DFT results

compound	space group	theory	result
magnesium oxide (MgO)	P4/mmm, #123	LDA	cell volume V (Z = 1) 30.43 Å³
CoPtO4	P21/c	r2SCAN	cell volume V 106.4 Å³; number of atoms in the cell 12; volume per atom 8.870 Å³